Simulation summary

We ran r2SCAN meta-GGA on Mo2 Ti3 Zn1 in Cmmm and found that its volume of the conventional unit cell is 187.0 Å³ and its number of formula units Z is 2.

When Se1 Ti3 in Cmcm is calculated with HSEsol, the volume of the conventional unit cell (16 atoms) is 250.1 Å³.

When Ni6Pt24PbBi in P4/mmm is calculated with r2SCAN meta-GGA, the volume of the conventional unit cell is 486.1 Å³ and the number of atoms in the cell is 32.

When Ba2 Cl2 Te1 in P-3m1 is calculated with r2SCAN meta-GGA, the volume of the conventional unit cell is 186.6 Å³, the number of atoms in the cell is 5 and the volume per atom is 37.31 Å³.

When ZrTiN2 in P4/mmm is calculated with PET-OMat-S (machine-learned potential), the volume of the conventional unit cell is 44.09 Å³, the number of atoms in the cell is 4 and the volume per atom is 11.02 Å³.

When TiCu2Al in P63/mmc is calculated with DFT (PBEsol), the volume of the conventional unit cell (Z = 2) is 109.7 Å³.

When Ge1 Sc6 Te5 in P-62m is calculated with r2SCAN meta-GGA, the volume of the conventional unit cell (12 atoms) is 301.7 Å³.

We ran r2SCAN meta-GGA on K1 Pa2 S3 in P6_3/mmc and found that its volume of the conventional unit cell is 288.1 Å³ and its number of formula units Z is 2.

We ran r2SCAN meta-GGA on Ga4 Pd1 in Im-3m and found that its volume of the conventional unit cell (10 atoms) is 193.9 Å³.

We ran HSE06 hybrid DFT on KSrHf2O6 in P4/mmm and found that its volume of the conventional unit cell is 141.5 Å³, its number of formula units Z is 1 and its volume per atom is 14.15 Å³.

When Cu2 Dy1 Pb1 in Fm-3m is calculated with PBEsol+U, the volume of the conventional unit cell is 294.6 Å³ and the number of formula units Z is 4.

We ran PET-OMAD-S (machine-learned potential) on Cd2 Ge1 Si1 Sr1 in Fmm2 and found that its volume of the conventional unit cell is 447.8 Å³ and its number of formula units Z is 4.

We ran DFT (PBEsol) on TaNb4P5 in C2/m and found that its volume of the conventional unit cell is 318.0 Å³ and its number of formula units Z is 2.

When Mo1 N3 Ti2 in P-3m1 is calculated with DFT (PBEsol), the volume of the conventional unit cell is 56.82 Å³ and the number of formula units Z is 1.

We ran r2SCAN+U+rVV10 on TiOBr in Pmmn and found that its volume of the conventional unit cell is 113.2 Å³, its number of formula units Z is 2 and its volume per atom is 18.86 Å³.

When magnesium plumbide in P-62m is calculated with r2SCAN meta-GGA, the volume of the conventional unit cell (9 atoms) is 221.0 Å³ and the volume per atom is 24.55 Å³.

When Al6 Mg1 O10 in Cm is calculated with r2SCAN0, the volume of the conventional unit cell is 1242 Å³ and the number of atoms in the cell is 136.

We ran r2SCAN+rVV10 on I5 K4 Tl1 in I4/m and found that its volume of the conventional unit cell is 856.4 Å³, its number of atoms in the cell is 20 and its volume per atom is 42.82 Å³.

We ran DFT-LDA on zinc-blende beryllium telluride and found that its volume of the conventional unit cell is 172.9 Å³ and its number of formula units Z is 4.

We ran AM05 on WVTiC3 in P-6 and found that its volume of the conventional unit cell is 59.51 Å³ and its number of formula units Z is 1.

When β-gallium(III) nitride is calculated with GFN1-xTB (tight binding), the volume of the conventional unit cell (Z = 4) is 103.3 Å³ and the volume per atom is 12.91 Å³.

We ran r2SCAN meta-GGA on Ag3 P1 S3 in P2_1/c and found that its volume of the conventional unit cell is 592.2 Å³, its number of atoms in the cell is 28 and its volume per atom is 21.15 Å³.

We ran r2SCAN+rVV10 on Ag2 At4 Cd1 in I-42m and found that its volume of the conventional unit cell (Z = 2) is 550.6 Å³.

When Mo1 Si2 Ti1 in P2_1/m is calculated with DFT (PBEsol), the volume of the conventional unit cell (Z = 2) is 113.8 Å³ and the volume per atom is 14.22 Å³.

We ran r2SCAN+rVV10 on SiH2 in Pnma and found that its volume of the conventional unit cell is 155.4 Å³ and its number of atoms in the cell is 12.

When Bi1 Lu2 O8 Sb1 in C2 is calculated with SevenNet-0 (machine-learned potential), the volume of the conventional unit cell is 305.3 Å³, the number of formula units Z is 2 and the volume per atom is 12.72 Å³.

When C1 Si3 in P-4m2 is calculated with SevenNet-0 (machine-learned potential) (remark: doubtful: it relaxed to a cell whose proportions differ from the given one's by over 8%), the volume of the conventional unit cell is 57.55 Å³ and the number of atoms in the cell is 4.

We ran r2SCAN+rVV10 on Br1 Gd2 I1 O2 in P4mm and found that its volume of the conventional unit cell is 133.7 Å³, its number of atoms in the cell is 6 and its volume per atom is 22.28 Å³.

When Ca2PoI2 in R-3m is calculated with rev-vdW-DF2, the volume of the conventional unit cell (hexagonal axes, 15 atoms) is 567.0 Å³.

When molybdenum dinitride in P-6m2 is calculated with DFT (PBEsol), the volume of the conventional unit cell is 27.92 Å³ and the number of formula units Z is 1.

We ran r2SCAN meta-GGA on I5 P1 Sr4 in C2/m and found that its volume of the conventional unit cell (20 atoms) is 833.8 Å³ and its volume per atom is 41.69 Å³.

When As1 Ga3 N2 in P3m1 is calculated with r2SCAN meta-GGA, the volume of the conventional unit cell is 88.28 Å³ and the number of formula units Z is 1.